Ca5Pt3 in I4/mcm; r²SCAN; avg. Bader charge (Ca): 1.29 e; avg. Bader charge (Pt): -2.16 e
In2Se3 in Cc, Zn on In's site, site 4a at 0.03 0.26 0.5; r2SCAN+rVV10 with HSE06 band edges (remark: further charges may be stable); zero-phonon line for electron capture in charge state 0: 1.26 eV